Simulation summary

With DFT-PBEsol, we obtain for AgCdY (space group P$\bar{6}$2m, hexagonal) a rigidity modulus of 22 GPa and a Young's modulus of 62 GPa.

With r2SCAN+rVV10, we obtain for CsAlTi2O6 (space group C2/m) a rigidity modulus of 39 GPa and a Young's modulus of 102 GPa.

Calculations on Cl$_2$Mg$_5$N$_2$Te (space group I4/mmm, tetragonal) with r2SCAN+rVV10 yield a rigidity modulus of 30 GPa and a Young's modulus of 72 GPa.

With DFT (r2SCAN), we obtain for Co$_2$Si$_2$U (space group I4/mmm, tetragonal) a rigidity modulus of 96 GPa and a Young's modulus of 239 GPa.

Calculations on As$_2$CuFeK (space group I$\bar{4}$m2, tetragonal) with DFT (r2SCAN) yield a rigidity modulus of 22 GPa and a Young's modulus of 54 GPa.

Calculations on Sc2CuGa8 (space group P4/mmm) with DFT (r2SCAN) yield a rigidity modulus of 36 GPa and a Young's modulus of 95 GPa.

Calculations on As$_2$EuInRh$_5$ (space group P4/mmm, tetragonal) with DFT (r2SCAN) yield a rigidity modulus of 69 GPa and a Young's modulus of 177 GPa.

With DFT (r2SCAN), we obtain for BaNaO$_6$W$_2$ (space group P4/mmm, tetragonal) a rigidity modulus of 101 GPa and a Young's modulus of 263 GPa.

With DFT (r2SCAN), we obtain for F$_6$MoSc (space group Fm$\bar{3}$m, cubic) a rigidity modulus of 39 GPa and a Young's modulus of 104 GPa.

Calculations on Cu$_4$GdSc (space group Pmma, orthorhombic) with DFT-PBE yield a rigidity modulus of 21.4 GPa and a Young's modulus of 58 GPa.

With r2SCAN+rVV10, we obtain for AgLiTe (space group F$\bar{4}$3m, cubic) a rigidity modulus of 15.4 GPa and a Young's modulus of 41.3 GPa.

With DFT (r2SCAN), we obtain for AsCoS (space group P2$_1$3, cubic) a rigidity modulus of 120.3 GPa and a Young's modulus of 282 GPa.

With DFT (r2SCAN), we obtain for B1 ClLi a rigidity modulus of 23.9 GPa and a Young's modulus of 58 GPa. In the lab, it shows a shear modulus of 19.23 GPa (rock salt, 295 K, Hill average of single-crystal constants, ultrasonic pulse) and a Young's modulus of 47.97 GPa (NaCl structure, polycrystal, 298 K, Voigt-Reuss-Hill average of single-crystal constants, from single-crystal elastic constants).

Calculations on Be6B2Se9 (space group P31m) with DFT (r2SCAN) yield a rigidity modulus of 55 GPa and a Young's modulus of 133 GPa.

Calculations on CoCuGa$_3$ (space group P4mm, tetragonal) with DFT (r2SCAN) yield a rigidity modulus of 54 GPa and a Young's modulus of 142 GPa.

With r2SCAN+rVV10, we obtain for Mo$_3$O$_8$Sn$_2$ (space group R3m, rhombohedral) a rigidity modulus of 33.4 GPa and a Young's modulus of 82.4 GPa.

With r2SCAN+rVV10, we obtain for O$_2$Se (space group Cccm, orthorhombic) a rigidity modulus of 8 GPa and a Young's modulus of 21 GPa.

Calculations on CeN$_4$NaSi$_2$ (space group I$\bar{4}$, tetragonal) with DFT-PBE yield a rigidity modulus of 69.3 GPa and a Young's modulus of 178 GPa.

With DFT (r2SCAN), we obtain for NiPd$_3$ (space group R$\bar{3}$m, rhombohedral) a rigidity modulus of 69 GPa and a Young's modulus of 184 GPa.

Calculations on B20 CrSi with DFT (r2SCAN) yield a rigidity modulus of 106.4 GPa and a Young's modulus of 259 GPa. In the lab, CrSi (P213) shows a Young's modulus of 269.78 GPa.

Calculations on TbFe2H2 (space group I-4) with DFT-PBE yield a rigidity modulus of 35 GPa and a Young's modulus of 94 GPa.

Calculations on rocksalt STm with DFT-PBE yield a rigidity modulus of 44 GPa and a Young's modulus of 117 GPa.

With DFT (r2SCAN), we obtain for LuPt$_2$Si (space group Pnma, orthorhombic) a rigidity modulus of 65 GPa and a Young's modulus of 172 GPa.

With DFT (r2SCAN), we obtain for As$_2$Mg$_2$Yb (space group P$\bar{3}$m1, trigonal) a rigidity modulus of 43.1 GPa and a Young's modulus of 103 GPa.